Simulation summary

Cu2CaS2 in P-3m1, Mg(Cu), in the growth that favours it most | r2SCAN with HSE06 band edges | formation energy with the Fermi level at midgap 1.56 eV
Zn2BaK2O4 in C2/m | r2SCAN | avg. Bader vol. (K) 21.3 Å3 | avg. Bader vol. (Ba) 23.6 Å3 | avg. Bader vol. (Zn) 13.7 Å3 | avg. Bader vol. (O) 17.1 Å3
Zn4MgSr2Ge3 in P-4m2 | r2SCAN | average interband ε₂ between 800 and 2500 nm 17
ruthenium | optB88-vdW | elastic stiffness coefficient c33 632 GPa | elastic stiffness coefficient c44 181 GPa | elastic stiffness coefficient c66 188 GPa [measured: C33 624.2 GPa (hcp, single crystal, 298 K, adiabatic), C44 189.2 GPa (hexagonal, single crystal, 293 K, ultrasonic), C66 187.5 GPa (hcp, 300 K)]
Ga2GeO5(011) in Pnnm, O termination above GaO2, from the bulk band edges | HSE06 | E_vac − E_CBM 4.2 eV
RuCu2O5 in P4mm | r2SCAN+rVV10 | VB1–VB2 splitting in the spin channel of the VBM 0.53 eV
AgFeS2 in I-42d, gap: own, wavelength: 589, thickness: 500 | r2SCAN with independent particles and r2SCAN's gap | difference in optical absorption threshold between polarizations 0.00 eV | abs. coeff. (589 nm) 51.32 per μm | theoretical maximum solar cell efficiency for a film 500 nm thick 19.1 % | ε∞ (IPA) 11.94
C12H15N5O5 in P-1 | r2SCAN+rVV10 shifted to the HSE06 gap | computed excess of the optical onset over the energy gap 0.06 eV | optical absorption edge at 10 μm⁻¹ (direct transitions only) 2.79 eV | 589 nm absorption coefficient due to k-conserving transitions 0.00 per μm | ideal solar conversion efficiency of a 0.5 micron thick PV cell without phonon-assisted absorption 6.0 %